DFT results

Pd5PtAl2 (Pbam) by r²SCAN → states at the Fermi level 0.75 per eV per atom
SrPd2Al9 (P6/mmm) by r²SCAN → states at the Fermi level 0.32 per eV per atom
Mn3CoRh2As3 (Amm2) by r²SCAN → states at the Fermi level 0.57 per eV per atom
Mg8RhGe2 (C2/m) by r²SCAN → states at the Fermi level 0.21 per eV per atom
SrAuO2 (Pmma) by r²SCAN → states at the Fermi level 0.12 per eV per atom
NbMn2 Laves phase by r²SCAN → states at the Fermi level 0.78 per eV per atom
FeCo6Rh (Amm2) by r²SCAN → states at the Fermi level 0.60 per eV per atom
CaZn6Ge2 (P4/mmm) by r²SCAN → states at the Fermi level 0.21 per eV per atom
ordered BaZnGe0.5Si0.5 (P4mm) by r²SCAN → states at the Fermi level 0.11 per eV per atom
Sc2Mg2Ni (I4/mmm) by r²SCAN → states at the Fermi level 0.46 per eV per atom